phonons alone in PBEsol, at 300 K, with spin-orbit coupling predicts that zirconium thallium carbide (Zr2TlC) in P6_3/mmc has an electron-phonon resistivity at 300 K (SOC included) of 16.99 uOhm cm and an electronic mean free path ℓ at T = 300 K with spin–orbit interaction of 13.8 nm.